DFT results

r²SCAN run on Nb6ZnBi2 (P-62m, No. 189) finished: formation energy per atom = 0.12 eV per atom